Computed values

1. Cu2 Y1 in Imma: r2SCAN+rVV10 magnetic moment 0.00 μB/formula unit
2. Co1 Fe2 Rh1 in Fm-3m: PBE magnetic moment 8.54 μB/formula unit
3. Cd3CoC4O12 in R-3: PBE+U (remark: another spin order may be lower) magnetic moment 3.0 μB/formula unit
4. O6 Pa1 Ra2 Y1 in I4/m: r²SCAN magnetic moment 0.00 μB/formula unit
5. rock salt EuSe: r2SCAN+D4 magnetic moment 7.0 μB/formula unit
6. CoCu15 in P-6m2: PBEsol+SOC (remark: doubtful; another spin order may be lower) magnetic moment 1.08 μB/formula unit
7. Ce1 I1 Nb1 O4 in C2/m: r²SCAN magnetic moment 0.4 μB/formula unit
8. Al2 Mg2 Rh3 in I4/mmm: r²SCAN magnetic moment 0.00 μB/formula unit
9. Cs2 O4 W1 in P-3m1: r²SCAN magnetic moment 0.00 μB/formula unit
10. UAgCu4 in F-43m: LDA+U (remark: not the ground state) magnetic moment 1.22 μB/formula unit
11. Bi2 Ca1 Cr2 in P-3m1: r²SCAN magnetic moment 8.0 μB/formula unit
12. Cr4 Mn1 S8 Zn1 in F-43m: r²SCAN magnetic moment 7.0 μB/formula unit
13. Au1 Ba1 In2 in Cmcm: r²SCAN magnetic moment 0.00 μB/formula unit
14. RhPdGa in Pnma: r²SCAN magnetic moment 0.00 μB/formula unit
15. V2 Zn3 in P-1: WC (remark: another spin order may be lower) magnetic moment 0.56 μB/formula unit
16. Mg16In8AsP7N32 in Cm: r2SCANh magnetic moment 0.00 μB/formula unit
17. K5 Sn2 in R-3m: r2SCAN+rVV10 (remark: the magnetic order is undecided) magnetic moment 0.58 μB/formula unit
18. N2 P1 U2 in P-3m1: PBEsol magnetic moment 1.30 μB/formula unit
19. Ge1 Mn2 in P63/mmc: WC (remark: other calculations of this phase find no net moment) magnetic moment 5.29 μB/formula unit
20. Co2 Ir1 in C2/m: r²SCAN magnetic moment 4.87 μB/formula unit
21. F2 Fe1 Mn1 O2 in Pmc21: PBE+U (remark: another spin order may be lower) magnetic moment 1.00 μB/formula unit
22. Ga1 Ni1 Sc4 in C2/c: r²SCAN magnetic moment 1.9 μB/formula unit
23. Ir1 Si1 Th1 in P4/nmm: PBE magnetic moment 0.00 μB/formula unit
24. As1 Mn2 in F-43m: r²SCAN magnetic moment 1.00 μB/formula unit
25. MgZr5Sb2 in P-4m2: r2SCAN+rVV10 magnetic moment 0.00 μB/formula unit
26. Ag4 Co1 in P-1: LDA magnetic moment 0.00 μB/formula unit
27. ZnIn2Se4 in I-4: r²SCAN magnetic moment 0.00 μB/formula unit
28. Hg1 O6 Pu1 Rb2 in C2/m: r²SCAN magnetic moment 2.0 μB/formula unit
29. As2 Ba1 Pt1 Ru1 in I4/mmm: r²SCAN magnetic moment 0.00 μB/formula unit
30. Sr7PbS8 in Fm-3m: r2SCAN+rVV10 magnetic moment 0.00 μB/formula unit
31. Fe1 Nb4 Si1 in P4/mcc: PBE magnetic moment 0.00 μB/formula unit
32. HgSbTeF7 in P-1: r2SCAN+rVV10 magnetic moment 0.00 μB/formula unit